Computed values

MnSn2Te3 (space group P4/nmm) by HSE06 → calculated smallest direct band-gap energy E_g,dir 0.55 eV
Na3VO3Se (space group No. 161) by HSE06 → calculated smallest direct band-gap energy E_g,dir 4.08 eV